Calculated properties

Crystal  Symmetry  Method  Result
YAlCO  P63mc  hybrid DFT (HSE06)  unit cell volume (8 atoms) 106.3 Å³
Sc$_{3}$Rh$_{2}$In$_{3}$  P$\bar{6}$2m, no. 189  DFT (r2SCAN)  unit cell volume 157.6 Å³; number of atoms in the cell 8